HSE06 gives ScAlCO in R-3m (temperature: 300, grain: 20) a phonon thermal conductivity along c at 300 K from Boltzmann transport calculations with the HSE06 hybrid functional of 17.68 W/m-K.